Calculations on HfZn₂Ge₂ (hafnium zinc germanide) [Cmcm, orthorhombic] with DFT (r2SCAN) yield a bulk modulus of 111 GPa.

With DFT (r2SCAN), we obtain for the (Al_{Ga}–Al_{Ga}) defect complex in IGZO [P2/m, monoclinic] (chemically ordered alloy) a binding energy (positive if they attract) (Al_Ga(0) + Al_Ga(0) → Al_Ga–Al_Ga(0)) of 0.00 eV.

Calculations on WZnAl2 [I-4m2] with r2SCAN+rVV10 yield a density of states within about 0.2 eV of the Fermi level of 0.124 states/eV per atom.

Calculations on Cr₅P₃ (chromium phosphide) [P6₃/mcm, hexagonal] with DFT (r2SCAN) yield a formation energy of -0.3 eV per atom.

With DFT (r2SCAN), we obtain for the Mössbauer hyperfine parameters of 193Ir in Ir₂CrGe (iridium chromium germanide) [I4/mmm, tetragonal] an isomer shift against Ir metal (Ir) of -0.33 mm/s.

Calculations on Fe₂RhSi (iron rhodium silicide) [F4̄3m, cubic] with DFT (r2SCAN) yield a wavelength (dip in reflectance) of 420 nm and a reflectance (dip in reflectance) of 41 %.

With r2SCAN+rVV10, we obtain for Cs₂Na₂NpSe₄ (cesium sodium neptunium selenide) [C2/m, monoclinic] a hole mass (at 10° from a) of 0.94 m_e, a hole mass (at 10° from the normal to the ab plane) of 3.7 m_e and a hole mass (along b) of 5.6 m_e.

Calculations on FrCoS₂ (francium cobalt sulfide) [Immm, orthorhombic] with r2SCAN+rVV10 yield a net spin moment (with spin-orbit coupling) of 0.62 μB per formula unit.

Calculations on the Ti-Pt-Zn compound TiPt₅Zn₂ [I4/mmm, tetragonal] with DFT (r2SCAN) yield a quadrupole coupling size (Zn) of 6.24 MHz and a highest NQR line (Zn) of 1.87 MHz.

With DFT (r2SCAN), we obtain for the Nb-W-Fe compound Nb₅W₄Fe [P4/mmm, tetragonal] a states at the Fermi level of 0.59 per eV per atom.

Calculations on the In₀.₅Ga₀.₅P/In₀.₅Al₀.₀₆₂₅Ga₀.₄₃₇₅As₀.₁₈₇₅P₀.₈₁₂₅ heterojunction on a (001) GaAs substrate with HSE06 with spin–orbit coupling yield an electron barrier from the first layer into the second of -0.0674 eV, a hole barrier from the first layer into the second of -0.107 eV, a computed first layer's gap of 1.94 eV and a computed second layer's gap of 1.77 eV.

Calculations on Sr3Al2O6 [I4/mmm] with r2SCAN with the gap of HSE06, with independent particles yield a highest principal long-wave refractive index of 1.82 and an energy of the single oscillator that stands for its dispersion of 10.9 eV.